First-principles data

crystal, space group, theory, conventional cell volume [Å³], number of formula units Z, volume per atom [Å³]
AlGd3S6, No. 36, DFT-r2SCAN, 937.6, 4, 23.44